At the r²SCAN+rVV10 level, Ni<sub>2</sub>Cr<sub>2</sub>Se<sub>5</sub> (C2/m, no. 12) shows a largest site-resolved magnetic moment of 2.87 Bohr magnetons.
At the optPBE-vdW level, SrCaCu<sub>2</sub> (Fm-3m, no. 225) shows a softest optical mode frequency at q = 0 (negative if unstable) of 75.92 cm-1.
At the r²SCAN level, Nb<sub>7</sub>Co<sub>6</sub> (R-3m, no. 166) shows a niobium phonon band centre of 163 cm-1 and a cobalt phonon band centre of 202 cm-1.
At the r²SCAN+rVV10 shifted to the HSE06 gap level, TlC6OF5 (P-1) shows an index of refraction at 589 nm along a principal axis tilted 46° from a of 1.60, an index of refraction at 589 nm along a principal axis tilted 47° from a of 1.92 and a refractive index for 589 nm light polarised at an angle of 30° to the b-axis of 1.99.
At the r²SCAN+rVV10 level, MgBeSn2As4 (I-4) shows a phonon free energy at 50 K of 37 meV per atom, a phonon free energy at 100 K of 33 meV per atom, a phonon free energy at 200 K of 15 meV per atom, a phonon free energy at 298 K of -13 meV per atom, a phonon free energy at 600 K of -141 meV per atom and a phonon free energy at 1000 K of -369 meV per atom.
At the r²SCAN+rVV10 level, La<sub>10</sub>Si<sub>8</sub>O<sub>3</sub> (10-10) [P6/mmm]/SrGa<sub>4</sub>O<sub>7</sub> (100) [C2/c] (remark: this method failed a lab check: work of separation) shows a work of separation per unit area of 2.59 J/m^2.
At the r²SCAN+SOC level, LiInZrS4 (Imma) shows an energy separation of the spin-split valence bands of 0.00 meV, a valence-band spin-splitting coefficient α of 0.00 eV Å, a conduction-band spin splitting of 0.00 meV and a conduction-band spin-splitting constant α of 0.00 eV Å.
According to r²SCAN, Sc<sub>5</sub>Mg<sub>2</sub>Pt<sub>2</sub>Ag (P4/mbm, no. 127) has a density of states at the Fermi energy of 0.59 per eV per atom.
At the r²SCAN+SOC level, Mg<sub>2</sub>Sc<sub>2</sub>Zr (I4/mmm, no. 139) shows a theoretical band gap of 0.00 eV.
At the r²SCAN level, La<sub>2</sub>GaAl<sub>7</sub> (P-4m2, no. 115) shows an elastic shear modulus of 26.8 GPa, a Young's modulus (Y) of 71.3 GPa, a lateral contraction ratio ν of 0.33, a ρ of 4.21 g/cm3, a bulk modulus (K) of 70.2 GPa and an elastic anisotropy index Aᵁ of 0.68.
According to r²SCAN+rVV10, RbTl<sub>4</sub>I<sub>5</sub> (Immm, no. 71) has a distance to the convex hull of 20 meV per atom, an energy of cohesion of 2.65 eV per atom, a ρ of 5.90 g/cm3 and a heat of formation with spin-orbit effects included of -0.831 eV per atom.
At the GW (G₀W₀@r²SCAN) level, a Hg substitutional on Zn (site 1 of 2) in Mg<sub>2</sub>CdZn<sub>2</sub>O<sub>5</sub> (Imm2, no. 44) (1-in-10 replacement) shows a theoretical maximum bandgap in the neighbourhood of the Fermi energy of 1.922 eV and a theoretical energy gap between occupied and unoccupied states of 1.922 eV.
According to PET-OMAD-S (machine-learned potential), silicon diselenide (SiSe<sub>2</sub>) (I-42d, no. 122) (under an applied pressure of 6 GPa) has a softest optical mode frequency at q = 0 (negative if unstable) of 85.05 cm-1, a direction-averaged lattice contribution to the thermal conductivity at 300 K of 5.988 W m⁻¹ K⁻¹, a κ<sub>ph</sub>(300 K) perpendicular to the c axis of 5.247 W m⁻¹ K⁻¹, a c-axis component of the lattice thermal conductivity tensor at 300 K of 7.470 W m⁻¹ K⁻¹ and an average lattice thermal conductivity of the isotopically pure crystal at 300 K of 6.368 W m⁻¹ K⁻¹.
According to r²SCAN+rVV10, Li2B2O4(OH)4 (P21/c) has a linear pressure coefficient of E<sub>g</sub> of -0.2 meV/GPa, a theoretical change in band gap per unit volumetric strain of 0.01 eV, a theoretical volume deformation potential of the minimum direct band gap of -0.02 eV and a bulk modulus (K) of 40.3 GPa.
At the r²SCAN+rVV10 level, C16H13N3O4S2 (P-1) shows a distance to the convex hull of 284 meV per atom, an energy of cohesion of 5.03 eV per atom and a ρ of 1.63 g/cm3.
According to HSE06+SOC, Cu<sub>3</sub>AuS<sub>2</sub> (P1, no. 1) has a n<sub>i</sub> at 600 K of 7.5e+14 cm^-3 and a n<sub>i</sub> at 900 K of 5.5e+16 cm^-3.
According to r²SCAN, Ag<sub>4</sub>SF<sub>2</sub> (P2<sub>1</sub>/m, no. 11) has a 4d orbital population per Ag atom (occupied states) of 9.8, an occupied Ag 4d band center relative to the Fermi level of -3.22 eV, a 3p orbital population per S atom (occupied states) of 4.9, an occupied S 3p band center relative to the Fermi level of -3.25 eV, a 2p orbital population per F atom (occupied states) of 5.7 and an occupied F 2p band center relative to the Fermi level of -4.55 eV.
According to PBEsol, Sr<sub>2</sub>IrH<sub>5</sub> (I4mm, no. 107) (remark: without LO-TO splitting) has a maximum zone-center phonon frequency (no LO-TO splitting) of 1946 cm-1.
At the r²SCAN+rVV10 with HSE06 band edges level, a F substitutional on S in BiIn<sub>2</sub>GaS<sub>6</sub> (P2<sub>1</sub>/m, no. 11) (Wyckoff 2e, fractional coordinates (0.46, 0.25, 0.73), defect formation energy minimized over allowed chemical potentials) (remark: further charges may be stable) shows a ΔH<sub>f</sub> (E<sub>F</sub> = E<sub>VBM</sub> + E<sub>g</sub>/2) of 0.38 eV.
According to HSE06, Mo on W's site next to interstitial H in 2H-WS2 (P63/mmc) has a trap level E<sub>t</sub> − E<sub>v</sub> (1+/0) of 0.79 eV, a trap depth E<sub>c</sub> − E<sub>t</sub> (1+/0) of 0.72 eV, a trap level E<sub>t</sub> − E<sub>v</sub> (0/1-) of 1.15 eV and a trap depth E<sub>c</sub> − E<sub>t</sub> (0/1-) of 0.36 eV.
According to DD-RSH-CAM+SOC, Lu<sub>4</sub>Cu<sub>4</sub>O<sub>4</sub>SSe<sub>3</sub> (P4mm, no. 99) has a theoretical band gap of 2.89 eV.
According to HSE06, zinc gallium selenide (ZnGa<sub>2</sub>Se<sub>4</sub>) (Fd-3m, no. 227) has an a-axis length of 10.71 Å, a ρ of 5.634 g/cm3, a mean nearest-neighbor separation of 2.512 Å, a smallest first-neighbour distance of gallium of 2.586 Å and a maximum distance from Ga to its first-shell neighbors of 2.586 Å. In experiments on ZnGa2Se4 (defect chalcopyrite, I-4), the density is 5.21 g/cm³ (structure uncertain).
At the r²SCAN level, HfNi5 (P6/mmm) shows a maximum ρλ over the transport axes of 11.2 ×10⁻¹⁶ Ω m² and a charge-current spin polarization P<sub>j</sub> of 2 %.
According to PBEsol, BaPt<sub>4</sub>Cd (F-43m, no. 216) (-1% biaxial strain parallel to (001)) has a softest optical mode frequency at q = 0 (negative if unstable) of 61.52 cm-1.